Computed values

HfBr2 (space group P63/mmc), temperature: 300 | Boltzmann equation in r²SCAN+rVV10 | direction-averaged lattice contribution to the thermal conductivity at 300 K from Boltzmann transport theory at the r2SCAN level 18.18 W/m-K | lowest directional κ_L at 300 K (r2SCAN, phonon BTE) 1.30 W/m-K | anisotropy factor κ_lat(max)/κ_lat(min) at T = 300 K from the BTE with the r2SCAN meta-GGA 20.44 | mean ratio of phonon line width to phonon frequency at 300 K (DFT-BTE, r2SCAN) 0.43 % | Wigner coherence term as a fraction of the total lattice thermal conductivity at 300 K (r2SCAN, Boltzmann transport) 0.14 %
AlSbO4 (aluminum antimonate) (space group I4_1md, no. 109), temperature: 300 | Boltzmann equation in r²SCAN | direction-averaged lattice contribution to the thermal conductivity at 300 K from Boltzmann transport theory at the r2SCAN level 28.55 W/m-K | lowest directional κ_L at 300 K (r2SCAN, phonon BTE) 27.23 W/m-K | anisotropy factor κ_lat(max)/κ_lat(min) at T = 300 K from the BTE with the r2SCAN meta-GGA 1.15 | mean ratio of phonon line width to phonon frequency at 300 K (DFT-BTE, r2SCAN) 0.74 % | Wigner coherence term as a fraction of the total lattice thermal conductivity at 300 K (r2SCAN, Boltzmann transport) 1.83 %
Cs5GeSbAs2 (space group Pnma, no. 62), temperature: 300 | Boltzmann equation in r²SCAN | direction-averaged lattice contribution to the thermal conductivity at 300 K from Boltzmann transport theory at the r2SCAN level 0.27 W/m-K | lowest directional κ_L at 300 K (r2SCAN, phonon BTE) 0.22 W/m-K | anisotropy factor κ_lat(max)/κ_lat(min) at T = 300 K from the BTE with the r2SCAN meta-GGA 1.41 | mean relative phonon linewidth at 300 K (r2SCAN) 5.7 % | r2SCAN coherence fraction κ_C/(κ_P + κ_C) at 300 K 45 %
CdBe4Te5 (space group I-4), temperature: 300 | Boltzmann equation in r²SCAN+rVV10 | direction-averaged lattice contribution to the thermal conductivity at 300 K from Boltzmann transport theory at the r2SCAN level 11.84 W/m-K | lowest directional κ_L at 300 K (r2SCAN, phonon BTE) 11.46 W/m-K | anisotropy factor κ_lat(max)/κ_lat(min) at T = 300 K from the BTE with the r2SCAN meta-GGA 1.05 | mean phonon Γ/ω (r2SCAN+vdW, 300 K) 0.6 %
MgAl3SiN5 (space group P2_1, no. 4), temperature: 300 | Boltzmann equation in r²SCAN+rVV10 | direction-averaged lattice contribution to the thermal conductivity at 300 K from Boltzmann transport theory at the r2SCAN level 107.67 W/m-K | κ_lat along the lowest-conductivity axis (T = 300 K, r2SCAN+rVV10) 100.60 W/m-K | anisotropy factor κ_lat(max)/κ_lat(min) at T = 300 K from the BTE with the r2SCAN meta-GGA 1.17 | mean ratio of phonon line width to phonon frequency at 300 K (DFT-BTE, r2SCAN) 0.26 % | Wigner coherence term as a fraction of the total lattice thermal conductivity at 300 K (r2SCAN, Boltzmann transport) 0.74 %